Simulation summary

crystal & symmetry & system & method & result \\
\hline
Hf$_{3}$PbC & Cmcm & - & GGA-PBEsol & electronic DOS in a window of about ±0.2 eV centered on the Fermi energy 0.437 states/eV per atom; G$_{VRH}$ 70.42 GPa; VRH-averaged elastic modulus E 179.2 GPa; Voigt-Reuss-Hill Poisson ratio ν$_{VRH}$ 0.272; v$_{L}$ (polycrystal) 4.060 km s⁻¹; transverse wave speed c$_{T}$ in a polycrystalline solid 2.272 km s⁻¹ \\
TaNi$_{6}$In & P4/mmm & - & HSE & electronic DOS in a window of about ±0.2 eV centered on the Fermi energy 0.114 states/eV per atom \\
In$_{3}$LaAs$_{2}$ & P$\bar{3}$m1 & cell parameters taken from Li$_{3}$LaAs$_{2}$ & r2SCAN+D3(BJ) & electronic DOS in a window of about ±0.2 eV centered on the Fermi energy 0.527 states/eV per atom \\
Rh$_{3}$In & P6$_{3}$/mmc & - & r2SCAN+SOC & electronic DOS in a window of about ±0.2 eV centered on the Fermi energy 0.709 states/eV per atom \\
GaBi$_{2}$(110) surface & I4/mmm & 13.2 Å thick film & HSE & electronic DOS in a window of about ±0.2 eV centered on the Fermi energy 0.344 states/eV per atom \\
trigonal NbReSTe3 & P3m1 & - & optPBE-vdW & electronic DOS in a window of about ±0.2 eV centered on the Fermi energy 1.062 states/eV per atom \\
SmCuSi & P63/mmc & - & TM & electronic DOS in a window of about ±0.2 eV centered on the Fermi energy 2.587 states/eV per atom; spin polarization near E$_{F}$ 87.90 %; maximum spin magnetic moment on a single atom 5.220 Bohr magnetons \\
CaPdSn & P4/nmm & on the lattice of CaNiSn & r²SCAN & electronic DOS in a window of about ±0.2 eV centered on the Fermi energy 0.579 states/eV per atom \\
SrIrZn$_{2}$(11$\bar{2}$0) surface & R$\bar{3}$m & 10.7 Å thick film & r²SCAN & electronic DOS in a window of about ±0.2 eV centered on the Fermi energy 0.526 states/eV per atom \\
Zr3Ti3Zn2Si & P-62m & - & DFT-LDA & electronic DOS in a window of about ±0.2 eV centered on the Fermi energy 1.442 states/eV per atom \\
ordered Zr$_{1.5}$Hf$_{0.5}$Cu & P4/mmm & - & HSE & electronic DOS in a window of about ±0.2 eV centered on the Fermi energy 0.918 states/eV per atom \\
θ-TaN & - & - & GGA-PBEsol & electronic DOS in a window of about ±0.2 eV centered on the Fermi energy 0.035 states/eV per atom \\
Hf$_{4}$Fe$_{3}$Co & P4/mmm & - & GGA-PBEsol & electronic DOS in a window of about ±0.2 eV centered on the Fermi energy 0.656 states/eV per atom; spin polarization near E$_{F}$ 37.06 %; G$_{VRH}$ 70.73 GPa; VRH-averaged elastic modulus E 187.8 GPa; elastic modulus C$_{11}$ 305.4 GPa; elastic modulus C$_{12}$ 119.8 GPa \\
La$_{2}$Pd$_{2}$Au$_{3}$ & C2/m & (010) plane strained biaxially by +1.5% & rMS-RPBEl & electronic DOS in a window of about ±0.2 eV centered on the Fermi energy 0.429 states/eV per atom \\
Cu$_{2}$AsCl & P3m1 & at a pressure of 1.5 GPa & r2SCAN+D3(BJ) & electronic DOS in a window of about ±0.2 eV centered on the Fermi energy 0.373 states/eV per atom; average v$_{F}$ 4.991 10⁵ m/s \\
Cs$_{2}$MoBr$_{5}$I & I4mm & (001) plane strained biaxially by -2.25% & OFR2 & electronic DOS in a window of about ±0.2 eV centered on the Fermi energy 0.649 states/eV per atom; spin polarization near E$_{F}$ 100 %; maximum spin magnetic moment on a single atom 1.706 Bohr magnetons \\
LaYPd4Al2 & P-6m2 & - & GGA-PBEsol & electronic DOS in a window of about ±0.2 eV centered on the Fermi energy 0.520 states/eV per atom; G$_{VRH}$ 37.88 GPa; VRH-averaged elastic modulus E 101.3 GPa; elastic modulus C$_{11}$ 176.6 GPa; elastic modulus C$_{12}$ 91.86 GPa; elastic modulus C$_{13}$ 69.83 GPa \\
fluorite-type AuIn$_{2}$ & - & uniaxial strain ∥ [111]: -1.6% & r²SCAN & electronic DOS in a window of about ±0.2 eV centered on the Fermi energy 0.330 states/eV per atom; average v$_{F}$ 12.08 10⁵ m/s; energy difference ΔE with respect to the unstrained lattice 0.532 meV per atom; uniaxial stress σ (positive in tension) -0.864 GPa \\
RbRuS$_{2}$ & C2/c & at a pressure of 1.5 GPa & GGA-PBEsol & electronic DOS in a window of about ±0.2 eV centered on the Fermi energy 0.596 states/eV per atom \\
Ta2Co3Cu & R-3m & +2.25% shear strain between [0001] and [1-100] & SG4 & electronic DOS in a window of about ±0.2 eV centered on the Fermi energy 1.048 states/eV per atom; energy difference ΔE with respect to the unstrained lattice 1.997 meV per atom; τ$_{shear}$ 2.314 GPa \\
Ca$_{5}$Pd$_{2}$(001) surface & C2/c & 3.8 Å thick film & r²SCAN & electronic DOS in a window of about ±0.2 eV centered on the Fermi energy 0.518 states/eV per atom \\
Ni$_{2}$AuSn$_{2}$ & P3m1 & at a pressure of 6 GPa & BLYP & electronic DOS in a window of about ±0.2 eV centered on the Fermi energy 0.450 states/eV per atom \\
Au$_{2}$ZnSiO$_{4}$ & I$\bar{4}$ & cell parameters taken from Ag$_{2}$ZnSiO$_{4}$ & AM05 & electronic DOS in a window of about ±0.2 eV centered on the Fermi energy 0.478 states/eV per atom \\
BaSrAu4 & - & (100) film, about 7 Å thick ({11-20} on the underlying hexagonal axes), with Ag for the outermost Au & vdW-DF-C09 & electronic DOS in a window of about ±0.2 eV centered on the Fermi energy 0.312 states/eV per atom \\